| formula | symmetry | method | energy above the convex hull [meV atom⁻¹] | energy of cohesion [eV per atom] | N(E_F) [per eV per atom] | unrenormalised electronic heat capacity coefficient [mJ/(mol K²)] | mass per unit volume [g cm⁻³] | SOC-corrected formation energy [eV per atom] |
|---|---|---|---|---|---|---|---|---|
| Pt₆Rh₂Ru | C2/m, no. 12 | r²SCAN | 24 | 5.70 | 1.45 | 30.69 | 18.45 | -0.006 |